Simulation summary

Crystal, Symmetry, Method, Remark, Result
FrHCl2, Immm, r2SCAN+rVV10, -, energy spacing of the two uppermost valence bands 0.06 eV
Ca₂Sr₂SbAsO, I4mm, r2SCAN+rVV10, -, abs(CQ) for Sb 8.62 MHz; position of the highest-frequency peak in the antimony NQR spectrum 2.59 MHz; Vzz at the As nucleus -1.10 ×10²¹ V/m²; As-site field-gradient asymmetry parameter 0.00; abs(CQ) for As 8.30 MHz; position of the highest-frequency peak in the arsenic NQR spectrum 4.15 MHz
NaLiSc2Te4, I-4, DFT-HSE06, without LO-TO splitting, highest Γ-point phonon frequency 258 cm⁻¹
AgPd₂Ni, P4/mmm, DFT-r2SCAN, -, minimum nickel–palladium bond distance d_min 2.57 angstrom; dNN(Ag–Ag) 2.80 angstrom